Simulation summary

At the r²SCAN level, Pt5RhZr2 (No. 55) shows a N_4d(E_F) of Zr in states/(eV·Zr atom) of 0.094, a N_4d(E_F) of Rh in states/(eV·Rh atom) of 0.81 and a N_5d(E_F) of Pt in states/(eV·Pt atom) of 0.41.
According to r2SCAN + spin-orbit coupling, p-type carriers in BiMg2O6As (No. 63) has an absolute Seebeck coefficient S(T = 600 K) at doping level N = 1e+18 cm⁻³ of 800 uV/K, an absolute Seebeck coefficient S(T = 600 K) at doping level N = 1e+19 cm⁻³ of 602 uV/K, an absolute Seebeck coefficient S(T = 600 K) at doping level N = 1e+20 cm⁻³ of 404 uV/K and an absolute Seebeck coefficient S(T = 600 K) at doping level N = 1e+21 cm⁻³ of 208 uV/K.
At the HSE06 level, Rb3CuTe2 (R-3c) shows a computed band-gap energy of 2.80 eV.
At the r²SCAN level, YCo2GeP (I4mm) shows a total magnetic moment per atom of 0.28 μB per atom.
At the r²SCAN level, AcIr2Sn2 (P4/nmm) shows a bulk modulus B_0 of 131 GPa.
According to r²SCAN, Ga2InAg (No. 11) has a closest Ga–Ga contact distance of 2.62 Å and a shortest Ag–In distance of 2.67 Å.
At the r²SCAN level, In3Ir2 (No. 71) shows a modulus of rigidity of 49.8 GPa, a Young's modulus of 134 GPa, a Poisson coefficient of 0.34, a volumetric mass density of 12.7 g/cm3, a hydrostatic bulk modulus of 133 GPa and a universal anisotropy index (5G_V/G_R + K_V/K_R − 6) of 0.74.
At the r2SCAN+rVV10 level, Bi4Cu3La3 (No. 220) (evaluated at temperature T = 300 K) shows a median v_g of heat-carrying phonons of 1.9 km/s.